Simulation summary

formula	method	work of separation [J/m²]	shortest distance across [Å]
cubic Ca₃BiN (110)/orthorhombic Ag₂GeO₃ (001) interface	r2SCAN+rVV10	3.12	2.23